orthorhombic Hg5O4Br2 (space group No. 72) was studied in DFT (r2SCAN), where its cell volume equals 879.6 Å³ and its number of atoms in the cell equals 44.
Within MACE-MPA-0 (machine-learned potential), CaIrO3 (space group Cmcm) is found to have a unit-cell volume (20 atoms) of 232.2 Å³.
Within DFT (r2SCAN), tetragonal SrAu2Ga2 (space group No. 129) is found to have a unit cell volume of 213.7 Å³ and a number of formula units Z of 2.
Within DFT-PBEsol, cubic Al4As3P (space group No. 215) is found to have a cell volume V (8 atoms) of 178.2 Å³.
Within optB88-vdW, rhombohedral InGeSbSe4 (space group No. 160) is found to have a unit cell volume (hexagonal axes) of 559.3 Å³ and a number of formula units Z of 3.
Hf2ZrPt3Ni3Zn3 (space group Imm2) was studied in hybrid DFT (HSE06), where its unit-cell volume (24 atoms) equals 366.3 Å³ and its volume per atom equals 15.26 Å³.
Zn4S3Se (space group P3m1) was studied in DFT (LDA), where its cell volume V equals 155.7 Å³ and its number of atoms in the cell equals 8.
tetragonal La5Ru2Tl (space group No. 140) was studied in DFT-PBE, where its unit cell volume (Z = 4) equals 942.1 Å³.